Calculated properties

Compound	Space group	Theory	Remark	Result
C6H6LaNO8S	P-1	HSE06	-	theoretical least direct gap 4.11 eV; theoretical band gap with spin-orbit coupling 4.11 eV
P6/mmm AlB2(10-12) on R-3m KLaO2(0001), fit 2	-	r²SCAN+rVV10	this method failed a lab check: work of separation	work of separation 0.485 J/m²